{"formula": "pyrochlore lanthanum dititanate", "sg": "Fd-3m", "case": "ion: Cu, by: interstitial, directions: 1", "xc": "HSE06 (on a learned potential's structures, which DFT didn't relax again where its forces were small, with any size correction from that potential's own relaxations, and in HSE06's lattice)", "HSE06 migration barrier of interstitial Cu along the lowest-energy path [eV]": 1.49}